| Formula | Space group | Theory | Remark | Result |
|---|---|---|---|---|
| La2ZnFeO6 | C2/m, #12 | DFT-r2SCAN | - | unit cell volume (Z = 2) 240.8 Å³; volume per atom 12.04 Å³ |
| Pb2ZrTiO6 | Pmm2 | DFT-PBE | - | cell volume V 144.6 Å³; number of atoms in the cell 10 |
| Cu2IrGa | P4/mmm | HSE03 | - | volume of the conventional unit cell (Z = 1) 52.01 Å³ |
| scandium(III) oxide | R-3, #148 | rigid-ion Morse (force field) | - | unit cell volume (hexagonal axes, 30 atoms) 371.1 Å³ |
| 10H-carborundum | P3m1, #156 | PET-MAD-S 1.6+D3(BJ) (machine-learned potential) | - | unit cell volume 204.9 Å³; number of formula units Z 10 |
| Ti3WN4 | Pm-3m, #221 | DFT-r2SCAN | - | unit cell volume 76.96 Å³; number of atoms in the cell 8 |
| Cr5O12 | Pbcn | r²SCAN+U | - | cell volume (Z = 4) 808.5 Å³ |
| C15 LaPt2 | Fd-3m, #227 | LAK | - | unit cell volume 502.1 Å³; number of atoms in the cell 24 |
| Pd5Tl | P-62m | DFT-r2SCAN | - | unit-cell volume 95.94 Å³; number of formula units Z 1; volume per atom 15.99 Å³ |
| Pb3Re2O8F4 | C2, #5 | r²SCAN+rVV10 | - | volume of the conventional unit cell (Z = 2) 542.6 Å³; volume per atom 15.96 Å³ |
| SiSn | Pmma | GFN1-xTB (tight binding) | - | unit cell volume (4 atoms) 107.6 Å³; volume per atom 26.90 Å³ |
| Y3Sc2Sb3 | P6_3/mcm, #193 | DFT-r2SCAN | - | conventional cell volume 410.1 Å³; number of atoms in the cell 16 |
| Sc3As2Se | C2/c | DFT-PBEsol | - | cell volume V 475.7 Å³; number of atoms in the cell 24 |
| 1T-chromium ditelluride | P-3m1, #164 | revPBE+D3 | D3 may have made this false | volume of the unit cell (Z = 1) 69.51 Å³ |
| Na4BaS2Br2 | P4/mmm, #123 | DFT-PBEsol | - | conventional cell volume 280.0 Å³; number of formula units Z 1 |
| FrRhF6 | R-3, #148 | BEEF-vdW | - | volume of the conventional unit cell (hexagonal axes) 478.7 Å³; number of atoms in the cell 24 |